rhombohedral RbPbBr3 in R-3c by r2SCAN+SOC -> volume 39 Å³/atom
rhombohedral La2CuFeO6 in R-3 by r2SCAN+U -> net moment 0.3 μB/atom
Si5O(PO4)6 in R-3, O vacancy, site 18f at 0.06 0.21 0.96 by HSE -> transition level above valence band (+2/0) 2.75 eV, transition level below conduction band (+2/0) 5.10 eV, transition level above valence band (0/-1) 7.18 eV, transition level below conduction band (0/-1) 0.66 eV, transition level above valence band (-1/-2) 7.59 eV, transition level below conduction band (-1/-2) 0.25 eV
tetragonal Ba4CaZr5O15 in I-42m by r²SCAN -> electron density of states mass 1.9 m_e, effective density of conduction states at 300 K 6.5e+19 per cm³, distance to the next conduction band 0.00 eV, hole mass 4.3 m_e, hole density of states mass 7.5 m_e, effective density of valence states at 300 K 5.1e+20 per cm³
cubic Zr3Zn3N in Fd-3m, Hf at the Zr position, 1/12 substitution by GGA-PBEsol -> substitution energy 0.1 eV
anti-bixbyite Mg3As2, native As interstitial, at the allowed chemical potentials that minimize its formation energy by r2SCAN with HSE06 band edges (remark: further charges may be stable) -> formation energy with Fermi level in mid gap 1.83 eV
rhombohedral Ba2Pt in R-3m by r2SCAN+rVV10 -> net moment 0.0 μB/atom
orthorhombic HfTiV2N4 in Pmm2, uniaxially strained by -1.6% along [001] by r²SCAN -> volume 10 Å³/atom
TmBi2O4Br in P4/mmm, at 300 K by r²SCAN -> median speed (heat carriers along the worst direction) 1.2 km/s, median lifetime (heat carriers along the worst direction) 35 ps
trigonal Sc3In2AlN6 in P-3m1 by GGA-PBEsol -> static permittivity 39
TiO2 (101) (I4_1/amd)/fluorite CaF2 (111) heterostructure by r2SCAN+rVV10 with HSE06 band edges -> valence offset (film less substrate) 2.43 eV, conduction offset (film less substrate) -3.47 eV
orthorhombic BaSrCdP2 in Cmc2_1 by PBE0 -> lowest optical phonon at the zone centre (negative if imaginary) 67.23 cm⁻¹
monoclinic CsRb7Te4 in Pm by r2SCAN+D3(BJ) -> mean electronic relative permittivity 3.663, long-wavelength refractive index (mean over directions) 1.914
tetragonal VMo7 in P4/mmm by r²SCAN -> colour CIELAB (L*) 81, colour CIELAB (a*) 0.00, colour CIELAB (b*) 1, colour CIELAB (C*) 1
A15 V3Ir by RPBE -> energy of formation -0.5 eV/atom
cubic Eu2IrH6 in Fm-3m by r²SCAN -> states at Fermi level with spin-orbit coupling 0.18 per eV per atom
FeCo10B3 in Fm-3m, (110) surface by r²SCAN -> surface energy 2.6 J/m2
tetragonal CaAg6Sn2 in P4/mmm by r²SCAN -> bulk modulus 70 GPa
triclinic La4CuZnRh2O12 in P-1 by HSE -> computed least direct gap 1.01 eV
monoclinic Ba2GaSnAs in P2_1/m by r2SCAN + spin-orbit coupling (remark: The undoped crystal's own electrons and holes change the coefficient by 10 μV/K or more up to 10¹⁹ per cm³ at 300 K, up to 10²⁰ at 600 K and up to 10²⁰ at 900 K, and the second set's often at heavier doping and lower temperature too. Those values hang on the gap, and on giving electrons and holes the same relaxation time. r2SCAN usually makes a gap too narrow. HSE06 gives these bands a gap of 0.22 eV) -> undoped conductivity over relaxation time (300 K) 1.5 ×10¹⁸ per Ω m s, undoped conductivity over relaxation time (600 K) 4.9 ×10¹⁸ per Ω m s, undoped conductivity over relaxation time (900 K) 8.8 ×10¹⁸ per Ω m s
tetragonal Sr2CaMg (101) surface in P4mm, Mg-terminated, with Sr beneath by r²SCAN -> work function 3.0 eV
Ca4GeS5 in I4 by r²SCAN (remark: signs depend on the cell's orientation) -> second-harmonic coefficient (d33) 20.3 pm/V, second-harmonic coefficient (d31) 5.11 pm/V
rhombohedral Sn2Ge3 in R-3m by GFN1-xTB (tight binding) -> volume 28 Å³/atom
tetragonal La2Pd3AgAs4 in P-4m2 by r²SCAN -> elastic constant (C11) 148 GPa, elastic constant (C12) 80.5 GPa, elastic constant (C13) 90.9 GPa, elastic constant (C33) 147 GPa, elastic constant (C44) 41.3 GPa, elastic constant (C66) 25.2 GPa